r²SCAN+rVV10 run on Zn2SrTe3 (space group Cc) finished: unit cell volume = 760.8 Å³, number of formula units Z = 4, volume per atom = 31.70 Å³
HSE06 hybrid DFT run on CdMg2S3 (space group Fdd2) finished: unit cell volume = 2260 Å³, number of formula units Z = 16, volume per atom = 23.54 Å³